Computed values

[r2SCAN+rVV10] BaYCuTe2S (Cmcm): field gradient Vzz (S) = 5.56 ×10²¹ V/m², field gradient's asymmetry (S) = 0.33, quadrupole coupling size (S) = 9.32 MHz, highest NQR line (S) = 4.74 MHz
[r²SCAN] CoGeV (Pnma, #62): field gradient Vzz (V) = 1.52 ×10²¹ V/m², field gradient's asymmetry (V) = 0.50, quadrupole coupling size (V) = 1.91 MHz, highest NQR line (V) = 0.399 MHz, field gradient Vzz (Co) = -1.12 ×10²¹ V/m², field gradient's asymmetry (Co) = 0.98